YIrCu (Imma), 193Ir Mössbauer spectroscopy
functional: r²SCAN
Ir isomer shift δ (vs. Ir metal): 0.92 mm/s